DFT results

When the Si_Hf–Cu_i center in baddeleyite-type HfO2 is calculated with HSE06, the acceptor level (0/-1) above E_v is 4.45 eV and the acceptor level (0/-1) below E_c is 1.23 eV.
When the point defect C_Nb in B-Nb2O5 (#15) is calculated with r²SCAN with HSE06 band edges, the transition level (+3/-1) above E_v is 1.75 eV and the transition level (+3/-1) below E_c is 2.32 eV.
When the point defect V_S in ordered Mg0.75Hg0.25S (#31) (site 4b at 0.24 0.34 0.13) is calculated with r²SCAN with HSE06 band edges (remark: further charges may be stable), the transition level (+2/0) above E_v is 1.61 eV and the transition level (+2/0) below E_c is 1.61 eV.
When Sb vacancy in SbAsSe3 (Pnma) is calculated with r²SCAN+rVV10 with HSE06 band edges (remark: further charges may be stable), the transition level (+1/-3) above E_v is 0.34 eV and the transition level (+1/-3) below E_c is 0.60 eV.
When the point defect Cl_O in zircon ScVO4 is calculated with r²SCAN with HSE06 band edges (remark: further charges may be stable), the donor level (+1/0) above E_v is 3.13 eV and the donor level (+1/0) below E_c is 1.04 eV.
When the point defect Cl_O in Sr2In2O5 (#12) (site 2a at 0 0 0) is calculated with r²SCAN with HSE06 band edges (remark: further charges may be stable), the donor level (+1/0) above E_v is 3.01 eV and the donor level (+1/0) below E_c is 0.02 eV.
We ran HSE06 on the point defect Dy_Ca in Ca3AsCl3 (#221) (remark: further charges may be stable; 4f levels left out) and found that its donor level (+1/0) above E_v is 2.41 eV and its donor level (+1/0) below E_c is 0.31 eV.
We ran r²SCAN+rVV10 with HSE06 band edges on the point defect O_Te in Sb2Te3 (#12) (site 4i at 0.36 0 0.5) (remark: further charges may be stable) and found that its transition level (0/-2) above E_v is 0.50 eV and its transition level (0/-2) below E_c is 0.02 eV.
When the point defect F_S in 3R beta-CuSCN is calculated with DD-RSH-CAM (remark: further charges may be stable), the acceptor level (0/-1) above E_v is 2.77 eV and the acceptor level (0/-1) below E_c is 1.93 eV.
We ran HSE06 on the point defect P_Se in CsAs2Se3 (#62) (site 8d at 0.14 0.01 0.85) (remark: further charges may be stable) and found that its transition level (+3/+1) above E_v is 0.41 eV, its transition level (+3/+1) below E_c is 1.67 eV, its transition level (+1/-1) above E_v is 0.94 eV and its transition level (+1/-1) below E_c is 1.14 eV.
We ran HSE06 on the point defect Pd_Y in glassy YO (atomic ratio Y:O = 40:60) (mean over sites) (remark: this method failed its lab check; a learned potential made the glass) and found that its triple acceptor level (-2/-3) above E_v is 3.32 eV, its triple acceptor level (-2/-3) below E_c is 1.87 eV, its transition level (+1/-1) above E_v is 1.62 eV, its transition level (+1/-1) below E_c is 3.57 eV, its transition level (-1/-3) above E_v is 3.29 eV and its transition level (-1/-3) below E_c is 1.90 eV.
When interstitial N in Zr3N4 (Pnma) is calculated with DD-RSH-CAM (remark: further charges may be stable), the transition level (+3/+1) above E_v is 0.53 eV, the transition level (+3/+1) below E_c is 1.43 eV, the transition level (+1/-1) above E_v is 1.11 eV, the transition level (+1/-1) below E_c is 0.86 eV, the transition level (-1/-3) above E_v is 1.91 eV and the transition level (-1/-3) below E_c is 0.06 eV.